First-principles data

[r²SCAN] InAlAsBi (R3m, rhombohedral): volume of the conventional unit cell (hexagonal axes, 12 atoms) = 362.9 Å³
[rVV10] TiC (P3m1): unit cell volume = 68.69 Å³, number of formula units Z = 3, volume per atom = 11.45 Å³
[PET-OMat-S+D3(BJ) (machine-learned potential)] Mg2SnSiN4 (I-4): unit-cell volume = 195.3 Å³, number of atoms in the cell = 16, volume per atom = 12.21 Å³
[PBEsol] TiAl2Si (Cmcm, orthorhombic): cell volume V = 243.8 Å³, number of atoms in the cell = 16, volume per atom = 15.24 Å³
[r2SCAN+rVV10] La2SbN (P4/nmm, tetragonal): conventional cell volume (8 atoms) = 214.6 Å³
[SevenNet-l3i5 (machine-learned potential)] TaMo3As4 (P-6m2, hexagonal): cell volume (Z = 1) = 134.4 Å³
[PET-MAD-S 1.6+D3(BJ) (machine-learned potential)] Hf5S6Se4 (P3m1): unit-cell volume = 350.8 Å³, number of atoms in the cell = 15
[PBE] TiWMo2Si8 (I-4m2, tetragonal): unit cell volume = 330.6 Å³, number of atoms in the cell = 24, volume per atom = 13.78 Å³
[r²SCAN] Sr3Al2Si2 (Immm): volume of the conventional unit cell = 391.6 Å³, number of atoms in the cell = 14, volume per atom = 27.97 Å³
[SevenNet-l3i5 (machine-learned potential)] Y4PtTe3 (Cmmm): volume of the conventional unit cell = 470.6 Å³, number of atoms in the cell = 16
[r2SCANh] ordered BaHf0.0625Zr0.75Ti0.1875O3 (I4mm, tetragonal): unit cell volume (160 atoms) = 2296 Å³
[PET-OMat-S (machine-learned potential)] Pb2Cd2S3Se (P3m1, trigonal): volume of the unit cell = 254.3 Å³, number of formula units Z = 1
[r²SCAN] IrOsO4 (I41md, tetragonal): unit cell volume = 255.4 Å³, number of formula units Z = 4
[PBE] HgTeI6 (P1, triclinic): unit cell volume (Z = 1) = 395.0 Å³, volume per atom = 49.38 Å³
[AM05] ThBiTe (P4/nmm): unit cell volume = 181.0 Å³, number of atoms in the cell = 6
[r²SCAN] BaRh4As2 (P42/mnm, tetragonal): unit cell volume = 244.9 Å³, number of formula units Z = 2
[r²SCAN] LaCo2SiP (I4mm, tetragonal): cell volume V = 157.8 Å³, number of formula units Z = 2, volume per atom = 15.78 Å³
[r²SCAN] MnPd4In (Cmcm, orthorhombic): volume of the unit cell = 376.1 Å³, number of atoms in the cell = 24
[PBE] ordered Si0.5Ge0.5 (Pm, monoclinic): cell volume = 176.7 Å³, number of atoms in the cell = 8
[PBE] ordered SnGe1.5Si0.5N4 (Pm, monoclinic): unit cell volume (14 atoms) = 190.5 Å³
[PBEsol] Sr2SbBr (R-3m, rhombohedral): unit cell volume (hexagonal axes, Z = 3) = 425.2 Å³
[PBEsol] Ti2SnMoS8 (C2/m, monoclinic): unit cell volume (Z = 2) = 476.0 Å³
[r²SCAN] Na5InF8 (R-3m): volume of the conventional unit cell (hexagonal axes, Z = 3) = 611.4 Å³
[r²SCAN] NiTi3N4 (P21/m): conventional cell volume (16 atoms) = 166.4 Å³